Task: estimate the PET-OMAD-S+D3(BJ) (machine-learned potential) result for AlGa3P2Sb2 (C2).
Answer: cell volume V 370.9 Å³ and number of formula units Z 2

Task: estimate the r2SCAN+U result for orthorhombic CrO4Rh (Cmmm, #65).
Answer: unit cell volume 119.6 Å³ and number of formula units Z 2

Task: estimate the PBEsol result for spinel Al2Se4Zn.
Answer: unit cell volume (56 atoms) 1177 Å³

Task: estimate the r2SCAN result for hexagonal P2Sc3Te (P63/mmc, #194).
Answer: cell volume 249.1 Å³ and number of atoms in the cell 12